ordered Mg0.5Cd0.5O in No. 166 by DFT (r2SCAN) => Frohlich coupling (hole) 3.4, Frohlich coupling (electron) 1.2
Al2BiSb in No. 122 by DFT (r2SCAN) => Frohlich coupling (hole) 0.10, Frohlich coupling (electron) 0.041
CuMg2InS4 in No. 121 by DFT (r2SCAN) => Frohlich coupling (hole) 1.6, Frohlich coupling (electron) 0.51
Mg2CdS3 in No. 43 by DFT (r2SCAN) => Frohlich coupling (hole) 2.1, Frohlich coupling (electron) 0.86
ZrSe3 in P21/m by DFT (r2SCAN) => Frohlich coupling (hole) 0.46, Frohlich coupling (electron) 0.54